{"formula": "Be gate electrode on a-SiO2", "xc": "r²SCAN", "remark": "a learned potential made the glass", "effective work function of the metal on the dielectric [eV]": 3.78, "metal work function after separation from the dielectric [eV]": 4.36, "work of separation with slabs frozen at the interface geometry [J m⁻²]": 1.83}
{"formula": "largely disordered Tc3Sr on amorphous Al2O3 with 4.5 O/nm² between them", "xc": "r²SCAN", "remark": "a learned potential made the glass; this method failed its lab check", "effective work function of the metal on the dielectric [eV]": 3.376}